Calculated properties

compound	symmetry	functional	resistivity–mean free path product along the worst axis [×10⁻¹⁶ Ω m²]	spin polarisation of the current [%]
Fe9NbTa2	#166	r2SCAN	25.5	3